r²SCAN shifted to the HSE06 gap gives strontium nitride hydride in Fd-3m, No. 227 a direct contribution to the absorption coefficient at 589 nm of 0.00 per μm and a maximum theoretical PV efficiency for a 0.5-micrometer-thick absorber (direct absorption only) of 9.7 %.